Computed values

[r2SCAN meta-GGA] scandium tantalate in P21/c: single-crystal elastic constant C11 = 309 GPa, single-crystal elastic constant C12 = 168 GPa, single-crystal elastic constant C13 = 145 GPa, single-crystal elastic constant C22 = 277 GPa, single-crystal elastic constant C23 = 161 GPa, single-crystal elastic constant C33 = 402 GPa